When CaAgCuSi2 (I-4m2, tetragonal) is calculated with PBEsol, the unit cell volume (Z = 2) is 171.8 Å³.
When Zr3ZnO (Cmcm, orthorhombic) is calculated with r2SCAN, the unit-cell volume is 338.8 Å³, the number of formula units Z is 4 and the volume per atom is 16.94 Å³.
We ran BEEF-vdW on La2Zn2AlIn (Cm, monoclinic) and found that its unit cell volume is 298.6 Å³ and its number of formula units Z is 2.
When Hf3Ta2Ga4 (P63/mcm) is calculated with r2SCAN, the volume of the conventional unit cell (18 atoms) is 316.1 Å³.
We ran PBEsol on CuIr (P4/mmm, tetragonal) and found that its unit cell volume is 25.85 Å³ and its number of formula units Z is 1.
We ran r2SCAN on BaTiTeO6 (P312) and found that its volume of the unit cell is 136.3 Å³ and its number of atoms in the cell is 9.
We ran PBE on Cd2HfZrO6 (P4/mmm) and found that its conventional cell volume is 140.1 Å³, its number of formula units Z is 1 and its volume per atom is 14.01 Å³.
We ran PBE on NiZrP2 (P4/nmm) and found that its unit-cell volume (8 atoms) is 116.8 Å³.
We ran SevenNet-l3i5 (machine-learned potential) on Fe2Rh3Ge (P-3m1) and found that its volume of the unit cell is 165.8 Å³ and its number of atoms in the cell is 12.
When Mg2LaNbO6 (R3, rhombohedral) is calculated with r²SCAN+rVV10, the conventional cell volume (hexagonal axes) is 355.6 Å³ and the number of formula units Z is 3.
We ran PBE on ordered Sn0.25Si0.75 (Cm, monoclinic) and found that its cell volume is 191.8 Å³ and its number of atoms in the cell is 8.
When Ga6NP2As3 (Cm, monoclinic) is calculated with LDA, the unit cell volume is 457.4 Å³ and the number of atoms in the cell is 24.
When AgAlTiO4 (I-4, tetragonal) is calculated with MACE-MPA-0 (machine-learned potential), the cell volume V is 676.5 Å³ and the number of atoms in the cell is 42.
We ran PET-MAD-S 1.6+D3(BJ) (machine-learned potential) on Cs3K2NaP3H3 (R3, rhombohedral) and found that its cell volume (hexagonal axes) is 1023 Å³ and its number of atoms in the cell is 36.
We ran LDA on TiMnTe4 (P-3m1, trigonal) and found that its unit cell volume is 140.5 Å³ and its number of atoms in the cell is 6.
When Sc4NiIr2 (R-3m, rhombohedral) is calculated with r2SCAN, the unit cell volume (hexagonal axes, 21 atoms) is 384.1 Å³ and the volume per atom is 18.29 Å³.
When CsLaMgTe3 (Cmcm, orthorhombic) is calculated with r²SCAN+rVV10, the unit cell volume (Z = 4) is 956.9 Å³.
When MgIrSn (P4/nmm) is calculated with HSE06, the volume of the unit cell (6 atoms) is 116.3 Å³.
When AgAlTe2 (I-42d) is calculated with rev-vdW-DF2, the cell volume (16 atoms) is 492.3 Å³.
When MoPt2 (Immm, orthorhombic) is calculated with MEAM (force field), the conventional cell volume (6 atoms) is 89.28 Å³ and the volume per atom is 14.88 Å³.
We ran r²SCAN+SOC on SrZn2Ge2 (P4/nmm, tetragonal) and found that its unit cell volume (Z = 2) is 202.0 Å³.
We ran MEAM (force field) on Ag2Cu7 (I4/mmm, tetragonal) (remark: doubtful: it relaxed to a cell whose proportions differ from the given one's by over 8%) and found that its volume of the unit cell is 232.7 Å³ and its number of atoms in the cell is 18.
We ran PET-OMat-S (machine-learned potential) on Rb2LiScF6 (Fm-3m, cubic) and found that its volume of the conventional unit cell (40 atoms) is 605.2 Å³.
When MgGe2SnSe4 (Cmmm, orthorhombic) is calculated with PET-OMat-S (machine-learned potential), the volume of the unit cell (16 atoms) is 380.1 Å³.